GaV2C [P6_3/mmc, no. 194]
functional: r2SCAN
unit cell volume: 94.16 Å³
number of atoms in the cell: 8

InAl4As3Sb2 [Imm2]
functional: r2SCAN
unit cell volume (20 atoms): 530.1 Å³
volume per atom: 26.50 Å³

PrLiGe [P-62m, no. 189]
functional: r2SCAN
unit cell volume (Z = 3): 206.5 Å³
volume per atom: 22.95 Å³

ordered Cd0.4Zn0.6Se0.2S0.2Te0.6 [Cm, no. 8]
functional: Stillinger-Weber (force field)
unit cell volume (20 atoms): 548.6 Å³

AlGaYN3 [Cm, no. 8]
functional: MACE-MPA-0+D3(BJ) (machine-learned potential)
unit cell volume: 305.9 Å³
number of atoms in the cell: 24

NbW2CN2 [Pm, no. 6]
functional: PBEsol
unit cell volume (Z = 1): 65.94 Å³
volume per atom: 10.99 Å³

In3BO3 [P6_3/m, no. 176]
functional: r2SCAN
unit cell volume: 239.9 Å³
number of formula units Z: 2

LiLa7Fe6C14 [Amm2]
functional: r2SCAN
unit cell volume (Z = 2): 805.3 Å³

VW2AlC2 [P63/mmc]
functional: r2SCAN
unit cell volume (Z = 2): 141.6 Å³
volume per atom: 11.80 Å³

Zn3S2Se [P3m1, no. 156]
functional: PET-OMAD-S (machine-learned potential)
unit cell volume: 121.4 Å³
number of atoms in the cell: 6

ordered HgS0.25Te0.75 [Cm, no. 8]
functional: r2SCAN
unit cell volume: 530.3 Å³
number of atoms in the cell: 16

ordered CuBr0.25Cl0.75 [P-43m, no. 215]
functional: PET-OMAD-S+D3(BJ) (machine-learned potential)
unit cell volume (8 atoms): 148.8 Å³

NiCN2 [R-3m]
functional: r2SCAN
unit cell volume (hexagonal axes): 117.8 Å³
number of formula units Z: 3

TlHgBa3 [Cmcm, no. 63]
functional: r2SCAN+rVV10
unit cell volume (20 atoms): 835.2 Å³
volume per atom: 41.76 Å³

Zr6CN2 [P-31m]
functional: MACE-MPA-0 (machine-learned potential)
unit cell volume: 149.8 Å³
number of atoms in the cell: 9

InAlN2 [P2/m, no. 10]
functional: PBEsol
unit cell volume: 126.1 Å³
number of formula units Z: 3

LaZn [Pm-3m]
functional: revPBE
unit cell volume (Z = 1): 54.82 Å³

Zn4Pt3Pd [P4/mmm, no. 123]
functional: LDA
unit cell volume (Z = 1): 108.9 Å³

ScYP [I4/mmm, no. 139]
functional: LDA
unit cell volume (Z = 4): 235.1 Å³

MoWTe4 [Pmma, no. 51]
functional: vdW-DF
unit cell volume: 351.8 Å³
number of formula units Z: 2

Al4ZnMnTe8 [C2, no. 5]
functional: PBEsol
unit cell volume (28 atoms): 840.1 Å³

K3NaRu2O8 [C2/c]
functional: r2SCAN
unit cell volume: 923.4 Å³
number of atoms in the cell: 56

VIr [I41/amd]
functional: HISS
unit cell volume (8 atoms): 106.7 Å³

FeMgLi2Si5O13 [P-1, no. 2]
functional: r2SCAN
unit cell volume: 495.0 Å³
number of formula units Z: 2
volume per atom: 11.25 Å³

InSc3O2 [Pmmn, no. 59]
functional: r2SCAN
unit cell volume: 215.8 Å³
number of atoms in the cell: 12

V4B6O15 [R3]
functional: PBE+U
unit cell volume (hexagonal axes): 876.8 Å³
number of formula units Z: 3

CdCl2-type FeCl2
functional: AM05
remark: it relaxed far from the starting structure
unit cell volume (hexagonal axes, 9 atoms): 276.6 Å³
volume per atom: 30.73 Å³

Lu2OSeF2 [R-3m, no. 166]
functional: PBEsol
unit cell volume (hexagonal axes): 522.1 Å³
number of atoms in the cell: 36

Co3Ir3Nb2 [Amm2, no. 38]
functional: PBEsol
unit cell volume (Z = 2): 213.0 Å³

Zn4Cd3Te7 [Cm, no. 8]
functional: r2SCAN
unit cell volume (28 atoms): 875.4 Å³
volume per atom: 31.26 Å³

Sr2YLuAg2Se6 [Cm]
functional: PET-MAD-S 1.6 (machine-learned potential)
unit cell volume: 623.2 Å³
number of formula units Z: 2

BiZrTi [I4/mmm, no. 139]
functional: r2SCAN
unit cell volume (12 atoms): 268.0 Å³